Within r2SCAN+rVV10 with HSE06 band edges, the YSF(0001)/InSe(0001) [P6₃/mmc] interface is found to have a valence band lineup (YSF measured from InSe) of -0.937 eV and a conduction band lineup (YSF measured from InSe) of 1.47 eV.
Within HSE06 hybrid DFT, the GaAs(110)/InGaAs₂(100) [zincblende (110)] interface (remark: not checked against measurements) is found to have a valence band lineup (GaAs measured from InGaAs₂) of -0.15 eV and a conduction band lineup (GaAs measured from InGaAs₂) of 0.60 eV.
Within r2SCAN+rVV10 with HSE06 band edges, the RbSmS₂(0001)/TaVO₅(010) interface (remark: 4f levels left out) is found to have a valence band lineup (RbSmS₂ measured from TaVO₅) of 3.17 eV and a conduction band lineup (RbSmS₂ measured from TaVO₅) of 2.77 eV.
Within r2SCAN+rVV10 with HSE06 band edges, F-43m GaP(110) on P21/c TaON(100) is found to have a valence band lineup (GaP measured from TaON) of 1.64 eV and a conduction band lineup (GaP measured from TaON) of 0.774 eV.
the Ge₃N₄(101̄0)/AlAs(110) interface was studied in r2SCAN+rVV10 with HSE06 band edges, where its valence band lineup (Ge₃N₄ measured from AlAs) equals -0.522 eV and its conduction band lineup (Ge₃N₄ measured from AlAs) equals 1.32 eV.
Within r2SCAN+rVV10 with HSE06 band edges, Cmc21 Zn2PN3(100) on Pnma LaRhO3(110) is found to have a valence band lineup (Zn₂PN₃ measured from LaRhO₃) of -0.137 eV and a conduction band lineup (Zn₂PN₃ measured from LaRhO₃) of 1.93 eV.
the tetragonal PbTiO₃(210)/Nb₂Se₉(001) interface was studied in r2SCAN+rVV10 with HSE06 band edges, where its valence band lineup (PbTiO₃ measured from Nb₂Se₉) equals 0.02 eV and its conduction band lineup (PbTiO₃ measured from Nb₂Se₉) equals 1.39 eV.
Within r2SCAN+rVV10 with HSE06 band edges, the SiO₂(101) [P4₁2₁2]/WSe₂(0001) interface is found to have a valence band lineup (SiO₂ measured from WSe₂) of -4.41 eV and a conduction band lineup (SiO₂ measured from WSe₂) of 1.73 eV.
the CaCN₂(011̄2)/Si(100) interface was studied in r2SCAN+rVV10 with HSE06 band edges, where its valence band lineup (CaCN₂ measured from Si) equals -2.57 eV and its conduction band lineup (CaCN₂ measured from Si) equals 1.17 eV.
Within r2SCAN+rVV10 with HSE06 band edges, F-43m BP(110) on I41/amd TiO2(101) is found to have a valence band lineup (BP measured from TiO₂) of 2.73 eV and a conduction band lineup (BP measured from TiO₂) of 1.08 eV.
the InGaP₂(100) [zincblende (110)]/AlInP₂(100) [zincblende (110)] interface was studied in r2SCAN+rVV10 with HSE06 band edges, where its valence band lineup (InGaP₂ measured from AlInP₂) equals 0.292 eV and its conduction band lineup (InGaP₂ measured from AlInP₂) equals -0.115 eV.
the ZnSe(110)/MoO₃(100) interface was studied in r2SCAN+rVV10 with HSE06 band edges, where its valence band lineup (ZnSe measured from MoO₃) equals 2.63 eV and its conduction band lineup (ZnSe measured from MoO₃) equals 1.76 eV.